Calculated properties

With r²SCAN, we obtain for orthorhombic AgAu5Al4 (#71) a cell volume (20 atoms) of 351.4 Å³. Calculations on CdHgSe2 (R3m) with Stillinger-Weber (force field) yield a cell volume (hexagonal axes) of 334.9 Å³ and a number of formula units Z of 3. Calculations on Ni3Ti-type HfPt3 with r²SCAN yield a cell volume (Z = 4) of 257.4 Å³ and a volume per atom of 16.09 Å³. With SG4, we obtain for tetragonal CaMgSb2 (#139) a cell volume (16 atoms) of 423.1 Å³. With MACE-MPA-0 (machine-learned potential), we obtain for rhombohedral Mg5S4Te (#166) a cell volume (hexagonal axes) of 579.6 Å³ and a number of formula units Z of 3. Calculations on PtRu3Ni2Si3 (Amm2) with GGA-PBEsol yield a cell volume (Z = 2) of 223.9 Å³. With HSE, we obtain for orthorhombic MgVO3 (#63) a cell volume (Z = 4) of 276.4 Å³ and a volume per atom of 13.82 Å³. Calculations on tetragonal LaCd2SbO6 (#86) with r²SCAN yield a cell volume of 536.0 Å³ and a number of formula units Z of 4. Calculations on orthorhombic NbW3 (#65) with PET-OMat-S (machine-learned potential) yield a cell volume (Z = 2) of 133.0 Å³. With PET-OMat-S+D3(BJ) (machine-learned potential), we obtain for rhombohedral Na2UI6 (#148) a cell volume (hexagonal axes, 27 atoms) of 1043 Å³ and a volume per atom of 38.63 Å³. Calculations on orthorhombic Fe3Pb (#59) with r²SCAN yield a cell volume of 123.5 Å³ and a number of atoms in the cell of 8. With PET-OMat-S (machine-learned potential), we obtain for orthorhombic vanadium monosulfide (VS) (#63) a cell volume (8 atoms) of 106.8 Å³ and a volume per atom of 13.35 Å³. Calculations on Ge2BiSbSe5 (Cm) with r²SCAN yield a cell volume (18 atoms) of 496.2 Å³. Calculations on monoclinic Cd3ZnHgSe3Te2 (#8) with N12 yield a cell volume of 592.4 Å³, a number of formula units Z of 2 and a volume per atom of 29.62 Å³. With r2SCAN+rVV10, we obtain for ScAlBr6 (R3) a cell volume (hexagonal axes) of 683.0 Å³ and a number of atoms in the cell of 24. Calculations on cubic Mn6AlSi (#200) with GGA-PBE yield a cell volume (Z = 1) of 89.76 Å³. Calculations on monoclinic Ba2UO4Se2 (#12) with r²SCAN yield a cell volume of 379.8 Å³ and a number of formula units Z of 2. Calculations on Hf5TiN6 (P2/m) with vdW-DF-cx yield a cell volume (Z = 1) of 134.9 Å³ and a volume per atom of 11.24 Å³. Calculations on monoclinic ordered AlP0.125As0.875 (#6) with GGA-PBE yield a cell volume of 371.0 Å³ and a number of atoms in the cell of 16. Calculations on tetragonal YZr2Cu (#99) with DFT-LDA yield a cell volume of 82.29 Å³ and a number of formula units Z of 1. Calculations on monoclinic Sc4Ni6SnGe3 (#6) with MACE-MPA-0 (machine-learned potential) yield a cell volume (14 atoms) of 217.8 Å³. Calculations on 4H-zinc sulfide (#186) with Stillinger-Weber (force field) yield a cell volume (8 atoms) of 157.9 Å³ and a volume per atom of 19.74 Å³. Calculations on tetragonal BaCaNb2O6 (#123) with GGA-PBE yield a cell volume of 137.0 Å³ and a number of formula units Z of 1. Calculations on monoclinic TaSi4GeC4 (#8) with PET-OMat-S (machine-learned potential) yield a cell volume (20 atoms) of 256.7 Å³. With r²SCAN, we obtain for Y2Pd2Bi (P4/mbm) a cell volume (10 atoms) of 227.1 Å³. Calculations on trigonal W2VSnTe8 (#156) with r2SCAN+rVV10 (remark: doubtful) yield a cell volume of 332.3 Å³, a number of formula units Z of 1 and a volume per atom of 27.69 Å³. Calculations on cubic ordered Sn0.125Si0.875 (#215) with PET-MAD-S 1.6 (machine-learned potential) yield a cell volume of 174.4 Å³ and a number of atoms in the cell of 8. Calculations on NbRh2 (Fd-3m) with HSE yield a cell volume of 364.5 Å³ and a number of atoms in the cell of 24. With revPBE+D3, we obtain for rutile tin dioxide (#136) a cell volume (Z = 2) of 77.09 Å³. Calculations on rhombohedral Ag3AuO2 (#166) with r²SCAN yield a cell volume (hexagonal axes, 18 atoms) of 319.7 Å³ and a volume per atom of 17.76 Å³. Calculations on monoclinic Cs2HfF4Cl2 (#12) with DFT-LDA yield a cell volume of 393.1 Å³ and a number of formula units Z of 2. Calculations on trigonal FrKNaBi (#164) with GGA-PBEsol yield a cell volume of 351.7 Å³ and a number of formula units Z of 2.